Simulation summary

When N2 O3 Ti3 in Cmcm is calculated with r2SCAN meta-GGA, the Frohlich binding (hole) is 113 meV and the Frohlich binding (electron) is 138 meV. We ran r2SCAN meta-GGA on trirutile ZnTa2O6 and found that its Frohlich binding (hole) is 255 meV and its Frohlich binding (electron) is 293 meV. We ran r2SCAN meta-GGA on Mg1 Se1 Te1 Zn1 in R3m and found that its Frohlich binding (hole) is 28 meV and its Frohlich binding (electron) is 14 meV.